Calculated properties

- Ag1 Ca2 O6 Te1 [P1]: r2SCAN G-modulus 37.5 GPa, tensile modulus 100 GPa, Poisson ratio (ν) 0.34, volumetric mass density 5.16 g cm⁻³, bulk modulus (K) 91.5 GPa, universal elastic anisotropy (AU) 1.4
- B1 Pd6 Si2 [P-62m]: r2SCAN electronic DOS at the Fermi energy 0.33 per eV per atom